With DFT-r2SCAN, we obtain for Cm2OS2 in P21/c an energy above hull of 7 meV/atom, a cohesive energy of 6.02 eV/atom, a density of 9.18 g/cm³, a net moment of 0.00 μB per formula unit and a formation energy with spin-orbit coupling of -2.734 eV/atom. With r2SCAN + SOC, we obtain for electron transport in SrPtSi in P213 (remark: The undoped crystal's own electrons and holes change the coefficient by 10 μV/K or more up to 10²¹ per cm³ at 300 K, up to 10²¹ at 600 K and up to 10²¹ at 900 K, and the second set's often at heavier doping and lower temperature too. Those values, of which some even have their sign reversed, hang on the overlap, and on giving electrons and holes the same relaxation time. HSE06 gives these bands no gap) a Seebeck coefficient at 300 K (doping 1e+18 per cm³) of 7 μV/K, a Seebeck coefficient at 300 K (doping 1e+19 per cm³) of 7 μV/K, a Seebeck coefficient at 300 K (doping 1e+20 per cm³) of 7 μV/K and a Seebeck coefficient at 300 K (doping 1e+21 per cm³) of 6 μV/K. With DFT-r2SCAN, we obtain for TiCoBeGa in F-43m a nearest neighbours (Co–Ga) of 2.48 Å, a nearest neighbours (Ti–Be) of 2.48 Å and a nearest neighbours (Ti–Co) of 2.48 Å. With SCAN, we obtain for Mg3La3Pt2Pd in P-62m a calculated band gap of 0.0 eV. Calculations on P4/nmm LaOF(101) on Cmcm CaSO4(100) with r2SCAN+rVV10 with HSE06 band edges yield a valence offset (film less substrate) of 1.58 eV and a conduction offset (film less substrate) of -0.245 eV. Calculations on Se43Ge37In20 glass with r2SCAN+rVV10 (remark: a learned potential made the glass) yield a density of 5.299 g/cm³, a Young's modulus of 39.298 GPa, a mean coordination of 3.363, a mean bond length of 2.592 Å and a formation energy of -0.231 eV/atom. With r2SCAN shifted to the HSE06 gap, we obtain for LaTaN2S in P4mm a calculated onset above band gap of 0.67 eV, an onset of direct absorption at 10 per μm of 2.86 eV, a direct absorption at 589 nm of 0.40 per μm and an efficiency of an ideal solar cell 0.5 μm thick by direct absorption of 13.8 %. With DFT-r2SCAN, we obtain for Ag5Zn4Ga in P4/mmm a permittivity at 633 nm (ε1) of -16 and a permittivity at 633 nm (ε2) of 14. Calculations on a W_Nb center in R-niobia with DFT-HSE06 (remark: further charges may be stable) yield a transition level above valence band (+1/0) of 3.31 eV and a transition level below conduction band (+1/0) of 0.50 eV. Experimentally, BaS (Fm-3m) has a zone-centre LO phonon of 230 cm⁻¹ (NaCl type). Calculations on rock-salt BaS in Fm-3m with r2SCAN+rVV10 and r2SCAN yield a strongest infrared line of 152 cm-1, a strongest infrared line's intensity of 739 km/mol, a total infrared intensity of 739 km/mol and a highest polar longitudinal frequency of 258 cm-1. Calculations on Mg2Ga in P-62m with DFT-r2SCAN yield a bulk modulus of 51 GPa. Calculations on Zr2NiSiP in P63/mmc with DFT-r2SCAN yield a resistivity times mean free path along worst axis of 16.9 ×10⁻¹⁶ Ω m². With MACE-MPA-0 (machine-learned potential), we obtain for TiRuCoCu in Pmmm (remark: doubtful: it relaxed to a cell whose proportions differ from the given one's by over 8%; without LO-TO splitting) a highest zone-center phonon frequency of 247 cm⁻¹. With DFT-r2SCAN, we obtain for CsH3P2O7·H2O in P-1 a distance to the next valence band of 0.00 eV. With HSE06 + SOC, we obtain for electron transport in Ba2CaSnTe4 in P2/m a Seebeck coefficient at 600 K (doping 1e+18 per cm³) of -587 μV/K, a Seebeck coefficient at 600 K (doping 1e+19 per cm³) of -390 μV/K, a Seebeck coefficient at 600 K (doping 1e+20 per cm³) of -203 μV/K and a Seebeck coefficient at 600 K (doping 1e+21 per cm³) of -71 μV/K. Calculations on AcMgAgSb2 in P3m1 with r2SCAN+rVV10 yield a formation energy of -0.8 eV per atom.